{"formula": "Ba₃S₂Se", "sg": "P-6m2", "xc": "SCAN", "volume of the unit cell (6 atoms) [Å³]": 204.3}